Computed values

LiInS2 (Pna21) / BEEF-vdW / cell volume V: 376.3 Å³ / number of atoms in the cell: 16 / volume per atom: 23.52 Å³
orthorhombic LuZn3 (Cmcm, No. 63) / DFT (r2SCAN) / cell volume V (Z = 4): 276.8 Å³
hexagonal Zr7WB16 (P6/mmm, No. 191) / DFT (r2SCAN) / cell volume V (Z = 1): 241.0 Å³
HfTa2WSi2 (Fmm2) / DFT (r2SCAN) / cell volume V: 386.7 Å³ / number of formula units Z: 4
trigonal Ni2MnCl6 (P-31m, No. 162) / r²SCAN+U / cell volume V: 200.2 Å³ / number of formula units Z: 1
HfMoO4F2 (Pmmm) / RPBE / cell volume V (Z = 1): 129.9 Å³ / volume per atom: 16.23 Å³
alpha-cristobalite SiO2 (P41212) / PW91 / cell volume V: 187.1 Å³ / number of atoms in the cell: 12 / volume per atom: 15.59 Å³
orthorhombic MoCo5Pt6 (Immm, No. 71) / EAM (force field) / cell volume V: 319.4 Å³ / number of formula units Z: 2 / volume per atom: 13.31 Å³
cubic TaPtAl (F-43m, No. 216) / DFT (r2SCAN) / cell volume V: 219.8 Å³ / number of atoms in the cell: 12
orthorhombic MgCdHg2Te4 (Pmm2, No. 25) / r²SCAN+D3(BJ) / cell volume V: 274.9 Å³ / number of formula units Z: 1
monoclinic Ga3AlN3Sb (Pm, No. 6) / PET-MAD-S 1.6 (machine-learned potential) / cell volume V (Z = 1): 125.2 Å³
trigonal SrMg2N2 (P-3m1, No. 164) / r²SCAN+rVV10 / cell volume V (5 atoms): 71.15 Å³ / volume per atom: 14.23 Å³
triclinic ZnBeB2O5 (P-1, No. 2) / r²SCAN+rVV10 / cell volume V: 169.0 Å³ / number of atoms in the cell: 18 / volume per atom: 9.390 Å³
monoclinic magnesium pyrosulfate (P21, No. 4) / DFT (PBE) / cell volume V (20 atoms): 284.8 Å³ / volume per atom: 14.24 Å³
tetragonal LaAuGa6 (P4/mmm, No. 123) / PET-OMAD-S (machine-learned potential) / cell volume V: 155.0 Å³ / number of formula units Z: 1
Ti (P6/mmm) / DFT (r2SCAN) / cell volume V (3 atoms): 51.04 Å³
tetragonal CaZrIr2Al (I-4m2, No. 119) / DFT (r2SCAN) / cell volume V: 202.1 Å³ / number of formula units Z: 2
CF4 (Fdd2) / vdW-DF2 / cell volume V: 517.3 Å³ / number of formula units Z: 8
rhombohedral lanthanum chromite / DFT (r2SCAN) (remark: not the ground state) / cell volume V (hexagonal axes, Z = 6): 353.5 Å³
Li4CdGe2Te2Se5 (Cc) / r²SCAN+rVV10 / cell volume V: 1449 Å³ / number of formula units Z: 4
K2BaTa2O7 (I4/mmm) / DFT (PBEsol) / cell volume V: 350.7 Å³ / number of formula units Z: 2
trigonal Zr2PdCu3Al2 (P3m1, No. 156) / DFT (r2SCAN) / cell volume V (8 atoms): 126.2 Å³
Pb2CdSeTe2 (C2/m) / PET-OMat-S (machine-learned potential) / cell volume V: 767.0 Å³ / number of atoms in the cell: 24
monoclinic InGa3P3Sb (Cm, No. 8) / PET-OMAD-S (machine-learned potential) / cell volume V: 374.2 Å³ / number of atoms in the cell: 16
cubic Nb6IrAl (Pm-3, No. 200) / PET-OMat-S (machine-learned potential) / cell volume V: 140.0 Å³ / number of formula units Z: 1 / volume per atom: 17.50 Å³
tetragonal Li2AgAsS4 (I-42m, No. 121) / DFT (r2SCAN) / cell volume V (16 atoms): 335.5 Å³
tetragonal FeNi5Zn2C2 (I4/mmm, No. 139) / DFT (r2SCAN) / cell volume V (20 atoms): 206.9 Å³
monoclinic BeHBr (P21/c, No. 14) / r²SCAN+rVV10 / cell volume V (Z = 4): 210.6 Å³
Ca2CuO3 (Immm) / DFT (PBE) / cell volume V: 156.0 Å³ / number of atoms in the cell: 12
monoclinic Al2GeSiO7 (Cm, No. 8) / rigid-ion Morse (force field) / cell volume V: 226.4 Å³ / number of formula units Z: 2
In2S3 (Cm) / rVV10 / cell volume V: 236.3 Å³ / number of atoms in the cell: 10
tetragonal HfZrIr2Co2In2 (P-4m2, No. 115) / DFT (LDA) / cell volume V: 124.3 Å³ / number of formula units Z: 1